PBEsol run on Al₃AgCuSc (No. 194) (remark: doubtful: the cell and its end members may not have kept one structure) finished: mixing energy relative to ScCu₂Al₃ and ScAg₂Al₃ in the P6/mmm structure = 20.67 meV/atom